Calculated properties

cubic hafnium oxide (Fm-3m), hole carriers
functional: r²SCAN + spin-orbit coupling
peak τ-scaled power factor σS²/τ at 300 K: 27 ×10¹⁰ W/(m K² s)
peak τ-scaled power factor σS²/τ at 600 K: 78 ×10¹⁰ W/(m K² s)
peak τ-scaled power factor σS²/τ at 900 K: 130 ×10¹⁰ W/(m K² s)

SrYAgSe3 (Cmcm), electrons
functional: r²SCAN + spin-orbit coupling
peak τ-scaled power factor σS²/τ at 300 K: 4.5 ×10¹⁰ W/(m K² s)
peak τ-scaled power factor σS²/τ at 600 K: 14 ×10¹⁰ W/(m K² s)
peak τ-scaled power factor σS²/τ at 900 K: 25 ×10¹⁰ W/(m K² s)

Ca4TiN4 (P-1), electrons as charge carriers
functional: r²SCAN + spin-orbit coupling
peak τ-scaled power factor σS²/τ at 300 K: 3.1 ×10¹⁰ W/(m K² s)
peak τ-scaled power factor σS²/τ at 600 K: 8.4 ×10¹⁰ W/(m K² s)
peak τ-scaled power factor σS²/τ at 900 K: 15 ×10¹⁰ W/(m K² s)

Ba2Ca2BiPO (I4mm), hole carriers
functional: r²SCAN + spin-orbit coupling
remark: The undoped crystal's own electrons and holes change the coefficient by 10 μV/K or more up to 10¹⁸ per cm³ at 300 K, up to 10¹⁹ at 600 K and up to 10¹⁹ at 900 K, and the second set's often at heavier doping and lower temperature too. Those values hang on the gap, and on giving electrons and holes the same relaxation time. r2SCAN usually makes a gap too narrow. HSE06 gives these bands a gap of 0.37 eV
peak τ-scaled power factor σS²/τ at 300 K: 4.3 ×10¹⁰ W/(m K² s)
peak τ-scaled power factor σS²/τ at 600 K: 9.0 ×10¹⁰ W/(m K² s)
peak τ-scaled power factor σS²/τ at 900 K: 12 ×10¹⁰ W/(m K² s)

BeAs2 (P21/c), holes
functional: HSE06 + spin-orbit coupling
peak τ-scaled power factor σS²/τ at 300 K: 10 ×10¹⁰ W/(m K² s)
peak τ-scaled power factor σS²/τ at 600 K: 22 ×10¹⁰ W/(m K² s)
peak τ-scaled power factor σS²/τ at 900 K: 35 ×10¹⁰ W/(m K² s)

Ag2CdGeS4 (Pna21), electrons as charge carriers
functional: r²SCAN + spin-orbit coupling
peak τ-scaled power factor σS²/τ at 300 K: 1.6 ×10¹⁰ W/(m K² s)
peak τ-scaled power factor σS²/τ at 600 K: 4.5 ×10¹⁰ W/(m K² s)
peak τ-scaled power factor σS²/τ at 900 K: 7.9 ×10¹⁰ W/(m K² s)

beta-cadmium orthotellurate, hole carriers
functional: r²SCAN + spin-orbit coupling
remark: The undoped crystal's own electrons and holes change the coefficient by 10 μV/K or more up to 10¹⁸ per cm³ at 900 K, and the second set's often at heavier doping and lower temperature too. Those values hang on the gap, and on giving electrons and holes the same relaxation time. r2SCAN usually makes a gap too narrow. HSE06 gives these bands a gap of 2.44 eV
peak τ-scaled power factor σS²/τ at 300 K: 24 ×10¹⁰ W/(m K² s)
peak τ-scaled power factor σS²/τ at 600 K: 31 ×10¹⁰ W/(m K² s)
peak τ-scaled power factor σS²/τ at 900 K: 33 ×10¹⁰ W/(m K² s)

indium(III) selenide (In2Se3) (Imm2), hole carriers
functional: r²SCAN + spin-orbit coupling
remark: The undoped crystal's own electrons and holes change the coefficient by 10 μV/K or more up to 10¹⁸ per cm³ at 600 K and up to 10¹⁹ at 900 K, and the second set's often at heavier doping and lower temperature too. Those values, of which some even have their sign reversed, hang on the gap, and on giving electrons and holes the same relaxation time. r2SCAN usually makes a gap too narrow. HSE06 gives these bands a gap of 1.14 eV
peak τ-scaled power factor σS²/τ at 300 K: 11 ×10¹⁰ W/(m K² s)
peak τ-scaled power factor σS²/τ at 600 K: 21 ×10¹⁰ W/(m K² s)
peak τ-scaled power factor σS²/τ at 900 K: 28 ×10¹⁰ W/(m K² s)